First-principles data

| Crystal | Space group | Theory | Result |
|---|---|---|---|
| hP12-WB2 | P63/mmc | vdW-DF3-opt2 | cell volume (Z = 4) 109.9 Å³; volume per atom 9.160 Å³ |
| lead germanide PbGe2 | Cm, No. 8 | r²SCAN | cell volume 343.5 Å³; number of atoms in the cell 12; volume per atom 28.62 Å³ |